DFT results

Formula	Symmetry	Method	Result
rhombohedral GeS2Sb2Te2	R3m	optB88-vdW	unit cell volume (hexagonal axes, Z = 3) 589.1 Å³
orthorhombic Al2Ga2In2N3P3	Pmm2	PET-OMat-S (machine-learned potential)	unit cell volume 205.7 Å³; number of atoms in the cell 12